Computed values

At the r²SCAN+D3 level, sphalerite-type CuF shows a total spin moment per formula unit of 0.00 μB.